DFT results

| crystal | symmetry | method | cell volume [Å³] | number of formula units Z |
|---|---|---|---|---|
| MgZnO2 | C2/m | r²SCAN | 152.2 | 4 |